Calculated properties

V6FeIn [Pm-3] | r2SCAN + SOC | vanadium orbital moment m_orb for S ∥ a: -0.010 Bohr magnetons | iron orbital moment m_orb for S ∥ a: 0.037 Bohr magnetons
Y12MgFe6 [Im-3] | r2SCAN + SOC | yttrium orbital moment m_orb for S ∥ a: -0.003 Bohr magnetons | iron orbital moment m_orb for S ∥ a: 0.039 Bohr magnetons
VPdPt2 [I4/mmm] | r2SCAN + SOC | orbital moment μ_L of V with magnetisation parallel to [110]: 0.023 Bohr magnetons | orbital moment μ_L of V with magnetisation parallel to [1 −1 0]: 0.052 Bohr magnetons
Ti2MnFe [P4/mmm] | r2SCAN + SOC | titanium orbital moment m_orb for S ∥ a: -0.009 Bohr magnetons
VCr4Mn5 [P4/mmm] | r2SCAN + SOC | orbital magnetic moment of vanadium with spins along c: -0.022 Bohr magnetons | vanadium orbital moment m_orb for S ∥ a: -0.021 Bohr magnetons
TaFe4Ru [F-43m] | r2SCAN + SOC | tantalum orbital moment m_orb for S ∥ a: -0.028 Bohr magnetons | iron orbital moment m_orb for S ∥ a: 0.057 Bohr magnetons | ruthenium orbital moment m_orb for S ∥ a: 0.065 Bohr magnetons
Cr3NiSb4 [P-3m1] | r2SCAN + SOC | nickel orbital moment m_orb for S ∥ a: 0.037 Bohr magnetons
MnCoCuZn [F-43m] | r2SCAN + SOC | manganese orbital moment m_orb for S ∥ a: 0.007 Bohr magnetons | cobalt orbital moment m_orb for S ∥ a: 0.053 Bohr magnetons | copper orbital moment m_orb for S ∥ a: 0.008 Bohr magnetons